1. Re(0001) on HfO2(001) (baddeleyite structure): r²SCAN+rVV10 (remark: this method failed a lab check: a work of adhesion's change between two substrates) W_sep 1.82 J m⁻², interfacial work of adhesion (bounded above by 2γ of the metal) 1.82 J m⁻², contact angle 116 deg
2. rhombohedral Bi3Se4(0001)/hexagonal Ho(0001) stack: r²SCAN+rVV10 W_sep 2.99 J m⁻², shortest interatomic distance across the interface 2.72 Å, work function difference (Bi3Se4 minus Ho) 1.58 eV
3. cubic MgAl2O4(110)/orthorhombic NiFe2O4(100) [spinel (110)] stack: r²SCAN+rVV10 W_sep 3.97 J m⁻², shortest interatomic distance across the interface 1.92 Å, interfacial dipole -0.000797 eV
4. fluorite CaF2(110)/cubic La2Hf2O7(110) stack: r²SCAN+rVV10 W_sep 1.10 J m⁻², shortest interatomic distance across the interface 2.25 Å, interfacial dipole -0.26 eV
5. α-Pa(101)/orthorhombic PbBi2S4(100) stack: r²SCAN+rVV10 (remark: this method failed a lab check: work of separation) W_sep 2.47 J m⁻²
6. P63/mmc Ti(10-10) on P-3m1 SnS2(0001): r²SCAN+rVV10 (remark: this method failed a lab check: work of separation) W_sep 4.36 J m⁻²
7. C15 MgCu2(110)/rhombohedral AlF3(10-14) stack, fit 2: r²SCAN+rVV10 (remark: this method failed a lab check: work of separation) W_sep 0.765 J m⁻²
8. β′-NbRu(101)/δ-ZnCl2(010) stack: r²SCAN+rVV10 (remark: this method failed a lab check: work of separation) W_sep 1.47 J m⁻²
9. rock-salt MgO(100)/delafossite CuCrO2(1-102) stack: r²SCAN+rVV10 W_sep 1.88 J m⁻², shortest interatomic distance across the interface 1.98 Å, interfacial dipole -1.36 eV
10. hexagonal Ta2AlC(0001)/cubic BaSnO3(110) stack: r²SCAN+rVV10 (remark: this method failed a lab check: work of separation) W_sep 3.56 J m⁻²
11. C2/c Nb2O5(100) on Fm-3m HfO2(110): r²SCAN+rVV10 W_sep 1.90 J m⁻², shortest interatomic distance across the interface 1.96 Å, interfacial dipole 1.82 eV
12. cubic NdB6(111)/orthorhombic Pd2B(101) stack: r²SCAN+rVV10 W_sep 2.29 J m⁻², shortest interatomic distance across the interface 1.76 Å, work function difference (NdB6 minus Pd2B) -1.06 eV